Calculations on Li4Pb3Ni3Nb2O16 in No. 8 with r²SCANh yield a band gap by r2SCANh of 1.85 eV and an excess of the least direct gap over the band gap by r2SCANh of 0.00 eV.